Calculated properties

crystal	space group	method	result
LaRuSn	No. 129	GGA-PBEsol	volume of the conventional unit cell 146.2 Å³; number of atoms in the cell 6; volume per atom 24.37 Å³
NaCdAsO4	No. 62	SevenNet-0 (machine-learned potential)	volume of the conventional unit cell 404.2 Å³; number of atoms in the cell 28; volume per atom 14.44 Å³
Li5TiNAs2	No. 123	GGA-PBEsol	volume of the conventional unit cell 120.5 Å³; number of atoms in the cell 9; volume per atom 13.39 Å³
ordered MgS0.5Se0.5	No. 115	r²SCAN	volume of the conventional unit cell 97.27 Å³; number of atoms in the cell 4